Simulation summary

DFT (r2SCAN) run on YCuOTe (space group P4/nmm) finished: pressure coefficient of the band gap dE_g/dP = 19.0 meV/GPa, calculated volumetric deformation potential of the energy gap = -1.52 eV, hydrostatic bulk modulus = 80.3 GPa
r2SCAN+rVV10 run on AlBa₂InSe₅ (space group Cmc2₁) finished: pressure coefficient of the band gap dE_g/dP = 9.4 meV/GPa, calculated volumetric deformation potential of the energy gap = -0.38 eV, calculated logarithmic volume derivative of the minimum direct bandgap = -0.38 eV, hydrostatic bulk modulus = 40.0 GPa
DFT (r2SCAN) run on La₂O₆W (space group Pmn2₁) finished: pressure coefficient of the band gap dE_g/dP = 9.5 meV/GPa, calculated volumetric deformation potential of the energy gap = -1.22 eV, calculated logarithmic volume derivative of the minimum direct bandgap = -1.18 eV, hydrostatic bulk modulus = 128 GPa
r2SCAN+rVV10 run on C14H11LiO4 (space group P-1) finished: pressure coefficient of the band gap dE_g/dP = -156 meV/GPa, calculated volumetric deformation potential of the energy gap = 1.77 eV, calculated logarithmic volume derivative of the minimum direct bandgap = 1.58 eV, hydrostatic bulk modulus = 11.3 GPa
r2SCAN+U run on CoO₆WZn₂ (space group R3) finished: pressure coefficient of the band gap dE_g/dP = -24.8 meV/GPa, calculated volumetric deformation potential of the energy gap = 4.02 eV, calculated logarithmic volume derivative of the minimum direct bandgap = 3.89 eV, d ln μ/d ln V of the magnetic moment μ = 0.06, hydrostatic bulk modulus = 162 GPa
DFT (r2SCAN) run on FH₅Na₆ (space group C2/m) finished: pressure coefficient of the band gap dE_g/dP = 103 meV/GPa, calculated volumetric deformation potential of the energy gap = -2.88 eV, calculated logarithmic volume derivative of the minimum direct bandgap = -2.28 eV, hydrostatic bulk modulus = 28.0 GPa
DFT (r2SCAN) run on lead phosphate (Pb₃(PO₄)₂) (space group C2/c) finished: pressure coefficient of the band gap dE_g/dP = 37.6 meV/GPa, calculated volumetric deformation potential of the energy gap = -1.46 eV, calculated logarithmic volume derivative of the minimum direct bandgap = -1.46 eV, hydrostatic bulk modulus = 38.8 GPa [observed: Pb3(PO4)2 (trigonal high-pressure phase, R-3m): bulk modulus 43.93 GPa (298 K, fit to data at 1.8-6 GPa, extrapolated to zero pressure, compression)]
r2SCAN+rVV10 run on Cd₂P₃SbSn₂ (space group C2) finished: pressure coefficient of the band gap dE_g/dP = 69.2 meV/GPa, calculated volumetric deformation potential of the energy gap = -4.16 eV, calculated logarithmic volume derivative of the minimum direct bandgap = -4.16 eV, hydrostatic bulk modulus = 60.1 GPa